{"compound": "Hf3TiRh2", "space_group": "P4mm", "method": "r²SCAN", "hull distance [meV atom⁻¹]": 19, "cohesive energy E_c [eV per atom]": 6.40, "DOS(E_F) [per eV per atom]": 0.64, "bare electronic specific heat coefficient γ [mJ/(mol K²)]": 9.06, "mass density [g/cm³]": 12.31, "DFT+SOC formation energy [eV per atom]": -0.634}
{"compound": "Pd8Pt3Au", "space_group": "P-1", "method": "r²SCAN", "hull distance [meV atom⁻¹]": 17, "cohesive energy E_c [eV per atom]": 4.47, "DOS(E_F) [per eV per atom]": 1.30, "bare electronic specific heat coefficient γ [mJ/(mol K²)]": 36.8, "mass density [g/cm³]": 14.84, "DFT+SOC formation energy [eV per atom]": -0.034}